Calculated properties

fluorite cadmium fluoride
functional: vdW-DF-C09
volume of the unit cell: 158.6 Å³
number of atoms in the cell: 12

ZnMg2Te3 (space group Cmc2_1)
functional: r2SCAN+rVV10
volume of the conventional unit cell: 758.6 Å³
number of atoms in the cell: 24

Y4Lu2WO12 (space group P-1)
functional: r2SCAN meta-GGA
cell volume (19 atoms): 252.2 Å³

La4AsPTe2 (space group Pmm2)
functional: DFT (PBEsol)
unit cell volume (Z = 1): 240.8 Å³

Tl4RbCl5 (space group P2_1)
functional: r2SCAN meta-GGA
volume of the unit cell (Z = 8): 2596 Å³

Au2Rh2Sr4CN (space group I4/mmm)
functional: HSE06 hybrid DFT
volume of the unit cell (20 atoms): 449.8 Å³

Al5N4P (space group I-4m2)
functional: r2SCAN meta-GGA
cell volume V (Z = 2): 239.7 Å³

trichromium silicide (space group Fm-3m)
functional: DFT (PBEsol)
volume of the conventional unit cell: 179.7 Å³
number of formula units Z: 4